Computed values

- TiCu2Li2S4 (space group I-42m): HISS unit-cell volume (18 atoms) 343.2 Å³, volume per atom 19.07 Å³
- PtV7 (space group Im-3m): DFT (r2SCAN) unit-cell volume (16 atoms) 213.4 Å³
- V4CdO10 (space group Amm2): SevenNet-0 (machine-learned potential) unit-cell volume (30 atoms) 468.4 Å³, volume per atom 15.61 Å³
- full-Heusler GaNbFe2 (space group Fm-3m): r2SCAN+rVV10 unit-cell volume 213.9 Å³, number of formula units Z 4
- Mo3Zn2O8 (space group P3m1): DFT (r2SCAN) unit-cell volume (Z = 1) 144.4 Å³
- ThY6CaON7 (space group P4/mmm): r2SCAN+rVV10 unit-cell volume 237.9 Å³, number of atoms in the cell 16
- GaNaTe2 (space group P-4m2): DFT (r2SCAN) unit-cell volume 136.8 Å³, number of atoms in the cell 4
- Cu6Ge (space group R-3m): DFT (r2SCAN) unit-cell volume (hexagonal axes) 252.0 Å³, number of atoms in the cell 21, volume per atom 12.00 Å³
- Cu3NiLa2 (space group Pmm2): r2SCAN+rVV10 unit-cell volume (6 atoms) 119.4 Å³
- Sc4O3Se2S (space group C2): MACE-MPA-0 (machine-learned potential) unit-cell volume (20 atoms) 339.2 Å³
- ZrLa2BaO6 (space group R3): WC unit-cell volume (hexagonal axes) 501.4 Å³, number of atoms in the cell 30
- AlBiAu2O4 (space group P-3m1): MACE-MPA-0 (machine-learned potential) unit-cell volume 117.0 Å³, number of atoms in the cell 8
- MgSO3·5H2O (space group P1): r2SCAN+rVV10 unit-cell volume 165.6 Å³, number of formula units Z 1
- wurtzite AlN (space group P63mc): CHGNet 0.3.0+D3(BJ) (machine-learned potential) unit-cell volume 41.57 Å³, number of formula units Z 2, volume per atom 10.39 Å³
- Zr2N (space group Pnnm): DFT (PBEsol) unit-cell volume 94.35 Å³, number of atoms in the cell 6
- La3BaO3 (space group P4/nmm): DFT (r2SCAN) unit-cell volume 1711 Å³, number of formula units Z 10